{"formula": "NbWTe4", "sg": "Cm", "case": "sheet, 1 layer", "xc": "r2SCAN+rVV10", "cleavage energy [J/m2]": 0.4}
{"formula": "Hf3Ta2S2Se8", "sg": "Cm", "case": "2D form, number of layers: 2", "xc": "rVV10", "cleavage energy [J/m2]": 0.4}
{"formula": "orthorhombic SiAs2", "sg": "Pbam", "case": "sheet, 1 layer", "xc": "r2SCAN+D3(BJ)", "cleavage energy [J/m2]": 0.3}
{"formula": "ordered ZrS1.5Se0.5", "sg": "C2/m", "case": "2D form, number of layers: 2", "xc": "PET-OMat-S+D3(BJ) (machine-learned potential)", "cleavage energy [J/m2]": 0.4}